First-principles data

Ca2Mg3Zn [R-3m] | r²SCAN | Mg–Zn nearest-neighbor distance: 3.01 Å | Ca–Mg nearest-neighbor distance: 3.50 Å